Computed values

| Compound | Symmetry | Theory | Remark | Result |
|---|---|---|---|---|
| MgHfVN₃ | C2/m | r²SCAN | - | cell volume 496.8 Å³; number of formula units Z 8; volume per atom 10.35 Å³ |
| SrMgTl₂Cl₆ | R3̄ | r²SCAN | - | unit cell volume (hexagonal axes) 865.8 Å³; number of atoms in the cell 30; volume per atom 28.86 Å³ |
| HfV₄Mo₃ | P4/mmm | GGA-PBEsol | - | unit-cell volume (8 atoms) 117.3 Å³; volume per atom 14.67 Å³ |
| Th₁₄Hf₇TiO₄₄ | P1 | r²SCAN | - | cell volume V (66 atoms) 910.8 Å³ |
| RhAl | P6₃/mmc | rev-vdW-DF2 | - | unit cell volume (Z = 2) 56.81 Å³ |
| SrPd₉As₂ | I4₁/amd | r²SCAN | - | volume of the conventional unit cell (48 atoms) 810.7 Å³ |
| Al₂CS | P4̄m2 | r²SCAN | - | cell volume (4 atoms) 60.82 Å³ |
| ordered Mg₀.₂₅Cd₀.₇₅S | I4̄2m | PET-MAD-S 1.6 (machine-learned potential) | - | unit cell volume (16 atoms) 394.2 Å³ |
| CdZn₆Te₇ | R3m | GGA-PBEsol | - | unit cell volume (hexagonal axes) 1208 Å³; number of atoms in the cell 42 |
| MgZnO₂ | P3m1 | PET-OMat-S (machine-learned potential) | - | cell volume 197.0 Å³; number of formula units Z 4 |
| AuO | P2₁/c | SevenNet-l3i5 (machine-learned potential) | doubtful: it relaxed to a cell whose proportions differ from the given one's by over 8% | volume of the conventional unit cell (8 atoms) 124.7 Å³; volume per atom 15.59 Å³ |
| YIr₂Ga₃ | P6/mmm | r²SCAN | - | unit cell volume (Z = 3) 311.2 Å³; volume per atom 17.29 Å³ |
| WRe₂Ge | Fm3̄m | r²SCAN | - | volume of the unit cell (Z = 4) 236.6 Å³ |
| La3Ga4 | Immm | r²SCAN | - | cell volume V (14 atoms) 368.8 Å³ |
| CrGeSbO6 | P42nm | r2SCAN+U | - | unit cell volume 185.0 Å³; number of atoms in the cell 18 |
| TaPd₅Zn₄ | P4/mmm | HSE06 | - | volume of the unit cell (10 atoms) 145.3 Å³ |
| CsAg | P2₁3 | r²SCAN | - | unit-cell volume 364.9 Å³; number of atoms in the cell 8 |
| Ba₃MoO₆ | C2/m | MACE-MPA-0 (machine-learned potential) | - | unit cell volume (Z = 2) 352.0 Å³ |
| Li₂BiNbO₆ | P4/m | SevenNet-l3i5 (machine-learned potential) | - | cell volume (Z = 1) 126.2 Å³ |
| BiCrF6 | R-3 | GGA-PBEsol | doubtful: two programs disagree under PBEsol | unit cell volume (hexagonal axes) 366.1 Å³; number of atoms in the cell 24 |
| CoPdAs4 | P2/m | r²SCAN | - | unit-cell volume (6 atoms) 102.3 Å³ |
| WC-type ZrTe | - | r²SCAN | - | volume of the conventional unit cell (Z = 1) 48.55 Å³; volume per atom 24.27 Å³ |
| La6Co2Pd | P-31c | BEEF-vdW | - | volume of the unit cell 581.1 Å³; number of formula units Z 2 |
| AuScHg₂ | Fm3̄m | GGA-PBE | - | cell volume V 326.6 Å³; number of atoms in the cell 16 |